* SrAs2 (P21/m): r²SCAN+rVV10 mean Bader charge (Sr) 1.39 e, mean Bader charge (As) -0.70 e
* orthorhombic MnMgBaS3 (Cmcm, no. 63): DFT-r2SCAN mean Bader charge (Ba) 1.50 e, mean Bader charge (Mg) 1.71 e, mean Bader charge (Mn) 1.12 e, mean Bader charge (S) -1.44 e
* monoclinic Cu3Ca2Ge2 (C2/m, no. 12): DFT-r2SCAN mean Bader charge (Ca) 1.35 e, mean Bader charge (Cu) -0.35 e, mean Bader charge (Ge) -0.82 e
* cubic PdHgTl2F6 (Fm-3m, no. 225): DFT-r2SCAN mean Bader charge (Tl) 0.90 e, mean Bader charge (Hg) 1.30 e, mean Bader charge (Pd) 1.31 e, mean Bader charge (F) -0.74 e